First-principles data

compound & symmetry & method & result \\
\hline
Hf3NiIr2Al3 & P-62m & DFT-r2SCAN & electrons per atom (filled shells, Al 3p) 2.4; band centre from the Fermi level (filled shells, Al 3p) -3.23 eV \\
Ba6AgAu & R-3 & DFT-r2SCAN & electrons per atom (filled shells, Ba 5p) 6.0; band centre from the Fermi level (filled shells, Ba 5p) -14.74 eV; electrons per atom (filled shells, Ag 4d) 9.9; band centre from the Fermi level (filled shells, Ag 4d) -5.20 eV; electrons per atom (filled shells, Au 5d) 9.8; band centre from the Fermi level (filled shells, Au 5d) -4.92 eV \\
rhombohedral LiLu(CO3)2 & R-3 & DFT-r2SCAN & electrons per atom (filled shells, Lu 5d) 1.1; band centre from the valence band top (filled shells, Lu 5d) -4.15 eV; electrons per atom (filled shells, Lu 4f) 14; band centre from the valence band top (filled shells, Lu 4f) -2.23 eV; electrons per atom (filled shells, C 2p) 1.4; band centre from the valence band top (filled shells, C 2p) -6.08 eV \\
SrPt2B2C & I4/mmm & DFT-r2SCAN & electrons per atom (filled shells, Pt 5d) 8.9; band centre from the Fermi level (filled shells, Pt 5d) -4.20 eV; electrons per atom (filled shells, B 2p) 2.5; band centre from the Fermi level (filled shells, B 2p) -5.32 eV; electrons per atom (filled shells, C 2p) 3.6; band centre from the Fermi level (filled shells, C 2p) -3.86 eV \\
tetragonal MnCo2GaC & P4/mmm & DFT-r2SCAN & electrons per atom (filled shells, Ga 4p) 2.5; band centre from the Fermi level (filled shells, Ga 4p) -3.79 eV; electrons per atom (filled shells, C 2p) 3.5; band centre from the Fermi level (filled shells, C 2p) -5.54 eV \\
trigonal Cs3PbHg2F9 & P-3m1 & DFT-r2SCAN & electrons per atom (filled shells, Hg 5d) 9.9; band centre from the valence band top (filled shells, Hg 5d) -4.92 eV; electrons per atom (filled shells, F 2p) 5.7; band centre from the valence band top (filled shells, F 2p) -3.27 eV \\
orthorhombic Nb12IrGa3 & Pmmm & DFT-r2SCAN & electrons per atom (filled shells, Nb 4d) 4.2; band centre from the Fermi level (filled shells, Nb 4d) -2.05 eV; electrons per atom (filled shells, Ir 5d) 7.7; band centre from the Fermi level (filled shells, Ir 5d) -3.65 eV; electrons per atom (filled shells, Ga 4s) 1.0; band centre from the Fermi level (filled shells, Ga 4s) -7.12 eV \\
ScHfInGa & P4mm & DFT-r2SCAN & electrons per atom (filled shells, Sc 3d) 1.9; band centre from the Fermi level (filled shells, Sc 3d) -1.52 eV; electrons per atom (filled shells, Hf 5d) 3.1; band centre from the Fermi level (filled shells, Hf 5d) -1.97 eV; electrons per atom (filled shells, In 5s) 1.1; band centre from the Fermi level (filled shells, In 5s) -6.15 eV \\
monoclinic TlTiVCl6 & C2/c & r2SCAN+U+rVV10 & electrons per atom (filled shells, Tl 6s) 2.0; band centre from the valence band top (filled shells, Tl 6s) -4.28 eV; electrons per atom (filled shells, Tl 6p) 0.7; electrons per atom (filled shells, Ti 3d) 2.4; band centre from the valence band top (filled shells, Ti 3d) -3.01 eV; electrons per atom (filled shells, V 3d) 3.6 \\
rhombohedral Rb8H3Cl4F & R-3m & r2SCAN+rVV10 & electrons per atom (filled shells, F 2p) 5.8; band centre from the valence band top (filled shells, F 2p) -2.79 eV \\
V(PO4)F & P-1 & r2SCAN+U & electrons per atom (filled shells, V 3d) 2.8; band centre from the valence band top (filled shells, V 3d) -3.60 eV; electrons per atom (filled shells, P 3p) 1.0; band centre from the valence band top (filled shells, P 3p) -5.88 eV; electrons per atom (filled shells, O 2p) 4.9; band centre from the valence band top (filled shells, O 2p) -3.61 eV \\
TlZnGaO4 & R3m & DFT-r2SCAN & electrons per atom (filled shells, Tl 6s) 0.8; band centre from the valence band top (filled shells, Tl 6s) -5.29 eV; electrons per atom (filled shells, Tl 6p) 0.7; band centre from the valence band top (filled shells, Tl 6p) -3.06 eV; electrons per atom (filled shells, Zn 3d) 9.9; band centre from the valence band top (filled shells, Zn 3d) -4.04 eV \\